{"compound": "hexagonal La2O3", "space_group": "P-3m1", "system": "Al on La's site next to Ge on La's site", "method": "r2SCAN", "transition level ε(1+/1-) measured from the VBM [eV]": 2.32, "transition level ε(1-/3-) measured from the VBM [eV]": 3.78}